PBE+D3(BJ) run on MoReS₃Se (Pm, #6), 2D sheet, layer number N = 1 finished: energy of cleavage = 0.65 J m⁻²